Calculations on rhombohedral CdInAlO4 (No. 160) with DFT-PBE yield a volume of the unit cell (hexagonal axes) of 265.5 Å³, a number of atoms in the cell of 21 and a volume per atom of 12.64 Å³.
With PET-MAD-S 1.6 (machine-learned potential), we obtain for orthorhombic V5Pb (No. 65) a conventional cell volume (12 atoms) of 179.3 Å³.
With DFT (LDA), we obtain for B2 WMo a volume of the unit cell of 30.49 Å³ and a number of formula units Z of 1.
With DFT-r2SCAN, we obtain for monoclinic La2PdSn4 (No. 6) a volume of the conventional unit cell (Z = 1) of 191.9 Å³.
With r2SCAN+U+rVV10, we obtain for triclinic FeMoO4 (No. 2) a volume of the conventional unit cell (Z = 4) of 324.0 Å³.
Calculations on monoclinic Ca2Sn4Se3S3 (No. 10) with DFT-r2SCAN yield a volume of the unit cell (12 atoms) of 311.0 Å³.
With DFT-r2SCAN, we obtain for monoclinic Mn5Fe2 (No. 12) a volume of the conventional unit cell (14 atoms) of 186.9 Å³.
Calculations on orthorhombic Sr2MgCu (No. 65) with PET-MAD-S 1.6 (machine-learned potential) yield a unit cell volume (Z = 2) of 251.4 Å³.
With DFT-PBE, we obtain for NaAuCl2 (P3m1) a volume of the unit cell of 113.0 Å³ and a number of atoms in the cell of 4.
With r2SCAN+rVV10, we obtain for rhombohedral CaMgS2 (No. 166) a volume of the unit cell (hexagonal axes) of 240.7 Å³, a number of formula units Z of 3 and a volume per atom of 20.06 Å³.
Calculations on rock-salt HfN (No. 225) with MS2 yield a volume of the conventional unit cell (Z = 4) of 90.92 Å³.
Calculations on tetragonal KLiB2O4 (No. 82) with DFT-PBEsol yield a conventional cell volume of 144.0 Å³ and a number of formula units Z of 2.